Calculations on rock-salt calcium monoselenide with r2SCAN+rVV10 yield a unit cell volume of 206.3 Å³ and a number of formula units Z of 4.
Calculations on YAlSe3 in No. 62 with r2SCAN yield a conventional cell volume of 428.4 Å³ and a number of atoms in the cell of 20.